Calculated properties

1. trigonal Na2Ca11Mg21Ga2O36 in P3m1: PBE0 unit cell volume 771.8 Å³, number of formula units Z 1